DFT results

When YNiPtGa in P63mc is calculated with DFT (r2SCAN), the number of electrons in occupied 4d states per Y atom is 2.0, the occupied Y 4d band centre relative to EF is -2.72 eV, the number of electrons in occupied 3d states per Ni atom is 8.9, the occupied Ni 3d band centre relative to EF is -1.58 eV, the number of electrons in occupied 5d states per Pt atom is 9.0 and the occupied Pt 5d band centre relative to EF is -3.72 eV. When RaBiAtO6 in P312 is calculated with DFT (r2SCAN), the number of electrons in occupied 2p states per O atom is 5.0 and the VBM-referenced center of mass of the occupied O 2p partial DOS is -2.39 eV. We ran DFT (r2SCAN) on Y2B5 in P21/c and found that its number of electrons in occupied 4d states per Y atom is 1.9, its occupied Y 4d band centre relative to EF is -2.92 eV, its number of electrons in occupied 2p states per B atom is 2.5 and its occupied B 2p band centre relative to EF is -4.66 eV. When Zr5Ir2In4 in Pbam is calculated with DFT (r2SCAN), the number of electrons in occupied 4d states per Zr atom is 3.0, the occupied Zr 4d band centre relative to EF is -2.41 eV, the number of electrons in occupied 5d states per Ir atom is 8.0, the occupied Ir 5d band centre relative to EF is -3.42 eV, the number of electrons in occupied 5s states per In atom is 1.1 and the occupied In 5s band centre relative to EF is -6.41 eV. When Pt5GaBi in P4/mmm is calculated with DFT (r2SCAN), the number of electrons in occupied 5d states per Pt atom is 9.0, the occupied Pt 5d band centre relative to EF is -3.43 eV, the number of electrons in occupied 4s states per Ga atom is 1.2, the occupied Ga 4s band centre relative to EF is -7.66 eV, the number of electrons in occupied 4p states per Ga atom is 2.2 and the occupied Ga 4p band centre relative to EF is -5.15 eV. We ran DFT (r2SCAN) on Cu6MnTaS8 in P-4m2 and found that its number of electrons in occupied 3d states per Cu atom is 9.6, its VBM-referenced center of mass of the occupied Cu 3d partial DOS is -2.32 eV, its number of electrons in occupied 3d states per Mn atom is 5.6, its VBM-referenced center of mass of the occupied Mn 3d partial DOS is -2.97 eV, its number of electrons in occupied 5d states per Ta atom is 4.0 and its number of electrons in occupied 3p states per S atom is 4.7. When Cs2Rb3InCl6 in C2/m is calculated with r2SCAN+rVV10, the number of electrons in occupied 5p states per Cs atom is 6.0, the VBM-referenced center of mass of the occupied Cs 5p partial DOS is -7.07 eV, the number of electrons in occupied 4p states per Rb atom is 6.0, the VBM-referenced center of mass of the occupied Rb 4p partial DOS is -9.51 eV, the number of electrons in occupied 5s states per In atom is 1.9 and the VBM-referenced center of mass of the occupied In 5s partial DOS is -1.92 eV. We ran DFT (r2SCAN) on NaYO2 in C2/c and found that its number of electrons in occupied 4d states per Y atom is 1.3, its VBM-referenced center of mass of the occupied Y 4d partial DOS is -1.68 eV, its number of electrons in occupied 2p states per O atom is 5.1 and its VBM-referenced center of mass of the occupied O 2p partial DOS is -1.11 eV. We ran DFT (r2SCAN) on LaCuGa3 in I4mm and found that its number of electrons in occupied 5d states per La atom is 2.2, its occupied La 5d band centre relative to EF is -2.41 eV, its number of electrons in occupied 4f states per La atom is 0.2, its occupied La 4f band centre relative to EF is -1.69 eV, its number of electrons in occupied 3d states per Cu atom is 9.7 and its occupied Cu 3d band centre relative to EF is -3.51 eV. We ran r2SCAN+rVV10 on C10H16CdN6NiO2 in C2/c and found that its number of electrons in occupied 2p states per O atom is 4.4, its VBM-referenced center of mass of the occupied O 2p partial DOS is -3.66 eV, its number of electrons in occupied 2p states per N atom is 3.8, its VBM-referenced center of mass of the occupied N 2p partial DOS is -3.66 eV, its number of electrons in occupied 1s states per H atom is 0.7 and its VBM-referenced center of mass of the occupied H 1s partial DOS is -5.21 eV. When BaIn6Bi2 in P4/mmm is calculated with r2SCAN+rVV10, the number of electrons in occupied 6s states per Bi atom is 1.8, the occupied Bi 6s band centre relative to EF is -10.90 eV, the number of electrons in occupied 6p states per Bi atom is 3.7 and the occupied Bi 6p band centre relative to EF is -2.52 eV. When Rh2AuGa in P4/mmm is calculated with DFT (r2SCAN), the number of electrons in occupied 4d states per Rh atom is 8.4, the occupied Rh 4d band centre relative to EF is -2.17 eV, the number of electrons in occupied 5d states per Au atom is 9.7, the occupied Au 5d band centre relative to EF is -4.09 eV, the number of electrons in occupied 4s states per Ga atom is 1.0 and the occupied Ga 4s band centre relative to EF is -7.45 eV. We ran r2SCAN+rVV10 on K2HgSiS4 in C2 and found that its number of electrons in occupied 3p states per K atom is 6.0, its VBM-referenced center of mass of the occupied K 3p partial DOS is -13.16 eV, its number of electrons in occupied 5d states per Hg atom is 9.9, its VBM-referenced center of mass of the occupied Hg 5d partial DOS is -6.50 eV, its number of electrons in occupied 3p states per Si atom is 2.2 and its number of electrons in occupied 3p states per S atom is 4.9. We ran DFT (r2SCAN) on Sc4SiC2S in P-6m2 and found that its number of electrons in occupied 3p states per S atom is 4.8 and its occupied S 3p band centre relative to EF is -3.72 eV. When Mo3Ir5 in Amm2 is calculated with DFT (r2SCAN), the number of electrons in occupied 4d states per Mo atom is 5.2, the occupied Mo 4d band centre relative to EF is -3.14 eV, the number of electrons in occupied 5d states per Ir atom is 7.8 and the occupied Ir 5d band centre relative to EF is -3.86 eV. When Zr2NiRh in Amm2 is calculated with DFT (r2SCAN), the number of electrons in occupied 4d states per Zr atom is 3.0, the occupied Zr 4d band centre relative to EF is -2.34 eV, the number of electrons in occupied 3d states per Ni atom is 8.8, the occupied Ni 3d band centre relative to EF is -2.11 eV, the number of electrons in occupied 4d states per Rh atom is 8.3 and the occupied Rh 4d band centre relative to EF is -3.11 eV.